Computed values

Ba2ZnSbP (No. 11), n-type carriers / HSE06+SOC / S (300 K, doping 1e+18 cm⁻³): -569 uV/K / S (300 K, doping 1e+19 cm⁻³): -372 uV/K / S (300 K, doping 1e+20 cm⁻³): -186 uV/K / S (300 K, doping 1e+21 cm⁻³): -49 uV/K
CaPtTeO6 (No. 149), holes / r²SCAN+SOC (remark: The holes are so heavy that they may hop rather than move in bands, which the calculation assumes) / S (300 K, doping 1e+18 cm⁻³): 809 uV/K / S (300 K, doping 1e+19 cm⁻³): 610 uV/K / S (300 K, doping 1e+20 cm⁻³): 412 uV/K / S (300 K, doping 1e+21 cm⁻³): 214 uV/K
alpha-barium borate, holes / HSE06+SOC / S (300 K, doping 1e+18 cm⁻³): 714 uV/K / S (300 K, doping 1e+19 cm⁻³): 515 uV/K / S (300 K, doping 1e+20 cm⁻³): 316 uV/K / S (300 K, doping 1e+21 cm⁻³): 112 uV/K
Sr2InF7 (No. 14), n-type carriers / HSE06+SOC / S (300 K, doping 1e+18 cm⁻³): -424 uV/K / S (300 K, doping 1e+19 cm⁻³): -229 uV/K / S (300 K, doping 1e+20 cm⁻³): -75 uV/K